Mg2Co2Ga in P4/mbm was studied in r²SCAN, where its E above hull equals 77 meV/atom, its atomisation energy per atom equals 3.21 eV atom⁻¹, its DOS at E$_F$ equals 0.04 per eV per atom, its bare Sommerfeld coefficient equals 0.50 mJ/(mol K²) and its calculated density equals 5.19 g/cm3. Within PBEsol+DMFT, N$_5$Ta$_2$Ti$_2$V in P$\bar{6}$m2 is found to have a Sommerfeld coefficient of 16.23 mJ/(mol K²). Y6C2AsSe3 in C2/m was studied in r²SCAN, where its E above hull equals 15 meV/atom, its atomisation energy per atom equals 5.79 eV atom⁻¹, its DOS at E$_F$ equals 0.18 per eV per atom, its bare Sommerfeld coefficient equals 5.0 mJ/(mol K²) and its calculated density equals 5.56 g/cm3. Within r²SCAN, CsAu5Ga9 in P63/mmc is found to have an E above hull of 0.0 meV/atom, an atomisation energy per atom of 3.15 eV atom⁻¹, a DOS at E$_F$ of 0.34 per eV per atom, a bare Sommerfeld coefficient of 11.9 mJ/(mol K²), a calculated density of 9.28 g/cm3 and a heat of formation with spin-orbit effects included of -0.275 eV atom⁻¹. Within PBEsol+DMFT, the (110) face of Co$_3$Ir$_2$ in I4/mmm (film thickness 3.7 Å) is found to have a Sommerfeld coefficient of 156.60 mJ/(mol K²). The (0001) surface of MgNi3 in P63/mmc (6.2 Å film) was studied in PBEsol+DMFT, where its Sommerfeld coefficient equals 67.04 mJ/(mol K²). CoRu7 in P-6m2 was studied in r2SCAN+DMFT at 600 K with a fixed double counting, where its proportion of states on the magnetic ions at the poorer edge of the DMFT band gap, defined as 0 if the gap is absent or set by a broad band equals 0.00 % and its electronic heat capacity coefficient by DMFT equals 23.2 mJ/(mol K²). V2Cu3Sb4 in P63/mmc was studied in r²SCAN, where its E above hull equals 37 meV/atom, its atomisation energy per atom equals 3.56 eV atom⁻¹, its DOS at E$_F$ equals 0.28 per eV per atom, its bare Sommerfeld coefficient equals 5.94 mJ/(mol K²), its calculated density equals 7.73 g/cm3 and its heat of formation with spin-orbit effects included equals -0.088 eV atom⁻¹. Within r²SCAN, dimanganese arsenide (Mn2As) in P4/nmm is found to have a phonon entropy at 50 K of 9.3 J/(mol K), a phonon entropy at 100 K of 33.9 J/(mol K), a phonon entropy at 200 K of 74.7 J/(mol K), a phonon entropy at 298 K of 102.3 J/(mol K), a phonon entropy at 600 K of 153.0 J/(mol K) and a phonon entropy at 1000 K of 191.1 J/(mol K). C$_2$NTe$_3$Y$_6$ in C2/m was studied in r²SCAN, where its E above hull equals 46 meV/atom, its atomisation energy per atom equals 5.57 eV atom⁻¹, its DOS at E$_F$ equals 0.26 per eV per atom, its bare Sommerfeld coefficient equals 7.3 mJ/(mol K²), its calculated density equals 6.03 g/cm3 and its heat of formation with spin-orbit effects included equals -1.267 eV atom⁻¹. Within r2SCAN, quasi-harmonic to first order, at constant pressure, with the electrons' part, if any, Ir$_3$ScSi$_7$ in R$\bar{3}$c is found to have a r2SCAN-calculated heat capacity Cp at 300 K of 240 J/(mol K). palladium(II) selenide (PdSe) in P4$_2$/m was studied in r²SCAN, where its Cv (T = 50 K) equals 14.8 J/(mol K), its Cv (T = 100 K) equals 31.8 J/(mol K), its Cv (T = 200 K) equals 43.8 J/(mol K), its Cv (T = 298 K) equals 47.0 J/(mol K), its Cv (T = 600 K) equals 49.2 J/(mol K) and its Cv (T = 1000 K) equals 49.6 J/(mol K).